First-principles data

BEEF-vdW against the same mixture relaxed again predicts that YMgCu4 (#216) (compare: mixture) has an E(compound) − E(competing-phase mixture) in BEEF-vdW of -29 meV per atom.